Simulation summary

Within r²SCAN, from the optical spectrum, rhombohedral Y4Bi3Te (R-3m, rhombohedral) is found to have a conduction-electron plasma energy of 3.20 eV.
orthorhombic Na8CaPd (Cmcm, orthorhombic) was studied in r²SCAN, from the optical spectrum, where its conduction-electron plasma energy equals 4.47 eV.
tetragonal Pd5Ag2Sb (I4/mmm, tetragonal) was studied in r²SCAN, from the optical spectrum, where its conduction-electron plasma energy equals 4.53 eV.
Within r²SCAN, from the optical spectrum, SrNiH3 (P63/mmc) is found to have a conduction-electron plasma energy of 3.07 eV.
tetragonal ordered Zr0.5Ti0.5N (P4/mmm, tetragonal) was studied in r²SCAN, from the optical spectrum, where its conduction-electron plasma energy equals 7.73 eV.
Within r²SCAN, from the optical spectrum, tetragonal Tm2Au2In (P4/mbm, tetragonal) is found to have a conduction-electron plasma energy of 4.25 eV.
Within r²SCAN, from the optical spectrum, hexagonal Zr6CuBi2 (P-62m, hexagonal) is found to have a conduction-electron plasma energy of 2.78 eV.